Ti3ZnCN (P-3m1) / r²SCAN / E_above_hull 68 meV atom⁻¹ / cohesive energy 5.74 eV/atom / total DOS at the Fermi energy 0.42 per eV per atom / bare linear specific-heat coefficient γb 5.94 mJ/(mol K²) / ρ_calc 5.33 g/cm³
LaIrSi-type BaPtAs / r²SCAN+rVV10 / E_above_hull 0.0 meV atom⁻¹ / cohesive energy 4.95 eV/atom / total DOS at the Fermi energy 0.29 per eV per atom / bare linear specific-heat coefficient γb 2.04 mJ/(mol K²) / ρ_calc 8.88 g/cm³ / formation energy per atom including spin-orbit coupling -1.125 eV/atom